{"formula": "Ca2Co2N3", "sg": "C2/m", "case": "at 10 GPa", "xc": "PBEsol+DMFT", "electronic heat capacity coefficient [mJ/(mol K²)]": 17.955}
{"formula": "FePd2Se2", "sg": "Ibam", "case": "-1.6% uniaxial strain along [010]", "xc": "PBEsol+DMFT", "electronic heat capacity coefficient [mJ/(mol K²)]": 8.405}
{"formula": "TaNbCo4", "sg": "P-3m1", "xc": "PBEsol+DMFT", "electronic heat capacity coefficient [mJ/(mol K²)]": 38.430}
{"formula": "Fe4CoNiSn6", "sg": "Immm", "xc": "PBEsol+DMFT", "electronic heat capacity coefficient [mJ/(mol K²)]": 195.5}
{"formula": "HfNi6Sb", "sg": "P4/mmm", "xc": "PBEsol+DMFT", "electronic heat capacity coefficient [mJ/(mol K²)]": 9.624}
{"formula": "V5RuFe4", "sg": "P4/mmm", "xc": "PBEsol+DMFT", "electronic heat capacity coefficient [mJ/(mol K²)]": 96.01}
{"formula": "CoNiTe4", "sg": "P2/m", "xc": "PBEsol+DMFT", "electronic heat capacity coefficient [mJ/(mol K²)]": 7.296}
{"formula": "Mo3B4", "sg": "Immm", "xc": "PBEsol+DMFT", "electronic heat capacity coefficient [mJ/(mol K²)]": 8.400}
{"formula": "AgTaNbMo3", "sg": "Cmm2", "xc": "PBEsol+DMFT", "electronic heat capacity coefficient [mJ/(mol K²)]": 13.926}
{"formula": "TiCu2Ni2", "sg": "I4/mmm", "case": "on the lattice of TiCu2Al2", "xc": "PBEsol+DMFT", "electronic heat capacity coefficient [mJ/(mol K²)]": 26.375}
{"formula": "TiTaB3", "sg": "Cmcm", "case": "(001) slab, 6.1 Å film", "xc": "PBEsol+DMFT", "electronic heat capacity coefficient [mJ/(mol K²)]": 4.980}
{"formula": "Ni2GeS4", "sg": "Fd-3m", "case": "-3% biaxial strain in the (001) plane", "xc": "PBEsol+DMFT", "electronic heat capacity coefficient [mJ/(mol K²)]": 23.723}
{"formula": "WTiO4", "sg": "I41md", "case": "+2.4% biaxial strain in the (001) plane", "xc": "PBEsol+DMFT", "electronic heat capacity coefficient [mJ/(mol K²)]": 9.642}
{"formula": "VWFe4", "sg": "F-43m", "xc": "PBEsol+DMFT", "electronic heat capacity coefficient [mJ/(mol K²)]": 64.44}
{"formula": "B2 cobalt aluminide (CoAl)", "xc": "PBEsol+DMFT", "electronic heat capacity coefficient [mJ/(mol K²)]": 2.102}
{"formula": "Mn2Ga2Ge", "sg": "P-3m1", "xc": "PBEsol+DMFT", "electronic heat capacity coefficient [mJ/(mol K²)]": 72.60}
{"formula": "DyFe4Si2", "sg": "P4_2/mnm", "case": "(100) slab, 7.0 Å film", "xc": "PBEsol+DMFT", "electronic heat capacity coefficient [mJ/(mol K²)]": 125.65}
{"formula": "MoCo7", "sg": "P-6m2", "xc": "PBEsol+DMFT", "electronic heat capacity coefficient [mJ/(mol K²)]": 67.088}
{"formula": "TiCoPdIn", "sg": "P4/nmm", "xc": "PBEsol+DMFT", "electronic heat capacity coefficient [mJ/(mol K²)]": 16.128}
{"formula": "TaNbWMo", "sg": "I4/mmm", "case": "-1.5% biaxial strain in the (001) plane", "xc": "PBEsol+DMFT", "electronic heat capacity coefficient [mJ/(mol K²)]": 5.720}
{"formula": "Ti2Nb2MoCo3", "sg": "P4mm", "case": "2 + 2 superlattice", "xc": "PBEsol+DMFT", "electronic heat capacity coefficient [mJ/(mol K²)]": 37.288}
{"formula": "MoGeSi", "sg": "P4/nmm", "xc": "PBEsol+DMFT", "electronic heat capacity coefficient [mJ/(mol K²)]": 1.029}
{"formula": "RuIr4Ni5", "sg": "P3m1", "xc": "PBEsol+DMFT", "electronic heat capacity coefficient [mJ/(mol K²)]": 59.44}
{"formula": "TiVN2", "sg": "R-3m", "case": "-1.2% uniaxial strain along [11-20]", "xc": "PBEsol+DMFT", "electronic heat capacity coefficient [mJ/(mol K²)]": 8.516}